[r2SCAN] Sr2PtSn (P21/m): permittivity at 633 nm (ε1) = 0.53, permittivity at 633 nm (ε2) = 10
[r2SCAN] gamma0-Li₂ZnSiO₄, temp. 600 K: median free path (heat carriers) = 37 nm, median speed (heat carriers) = 3.5 km/s, median lifetime (heat carriers) = 9.2 ps
[r2SCAN] Y₃AlO₆ (Cmc2₁), temp. 300 K: lattice thermal conductivity = 5.3 W/(m K), isotopically pure lattice thermal conductivity = 5.3 W/(m K), lattice thermal conductivity in 100 nm grains = 3.6 W/(m K), lattice thermal diffusivity = 2.2 mm²/s, isochoric heat capacity = 2.42 MJ/(m³ K), heat capacity weighted anharmonic linewidth percent of frequency = 1.8
[r2SCAN+rVV10] La₂SnO (P4/nmm): nearest neighbours (La–O) = 2.38 Å, nearest neighbours (La–Sn) = 3.39 Å